PBE run on CuPt-ordered GaAs0.5Sb0.5 finished: volume of the unit cell (hexagonal axes, 12 atoms) = 323.6 Å³
r2SCAN run on LaNi4Si (Cmmm) finished: volume of the unit cell = 169.4 Å³, number of atoms in the cell = 12
PBEsol run on Pt5SnSb (P4/mmm) finished: volume of the unit cell = 121.5 Å³, number of atoms in the cell = 7
PBEsol run on Ti5C2N3 (Immm) finished: volume of the unit cell = 190.5 Å³, number of atoms in the cell = 20
r2SCAN run on Ca2Ni3AgAs4 (P-4m2) finished: volume of the unit cell = 172.9 Å³, number of atoms in the cell = 10, volume per atom = 17.29 Å³
r2SCAN run on Ta (Fm-3m) finished: volume of the unit cell = 74.73 Å³, number of atoms in the cell = 4, volume per atom = 18.68 Å³
PET-MAD-S 1.6 (machine-learned potential) run on CaAl2Si2-type BaCd2As2 (P-3m1) finished: volume of the unit cell = 138.4 Å³, number of atoms in the cell = 5
PBE0 run on Cd2TeO5 (C2/c) finished: volume of the unit cell = 414.4 Å³, number of atoms in the cell = 32
SG4 run on Cs3RbNa2Sb2 (P3m1) finished: volume of the unit cell = 347.1 Å³, number of formula units Z = 1
r2SCAN+U run on BaNi2HfO6 (C2) finished: volume of the unit cell = 289.8 Å³, number of formula units Z = 2, volume per atom = 14.49 Å³
PBE run on MgSnO2 (Pm) finished: volume of the unit cell = 205.7 Å³, number of atoms in the cell = 12
r2SCAN+rVV10 run on TiFe2BeP (P4/nmm) finished: volume of the unit cell = 116.0 Å³, number of atoms in the cell = 10